Calculated properties

| compound | symmetry | functional | result |
|---|---|---|---|
| W2NbCN2 | Pm | DFT (r2SCAN) | unit cell volume 67.21 Å³; number of formula units Z 1 |
| GeCSi4N8 | R3m | PET-OMAD-S (machine-learned potential) | unit cell volume (hexagonal axes, 42 atoms) 357.3 Å³ |